Calculated properties

cubic Zn7MgSe8 (space group No. 216), start: r²SCAN
functional: GW (G0W0 from r2SCAN)
calculated band gap: 2.8 eV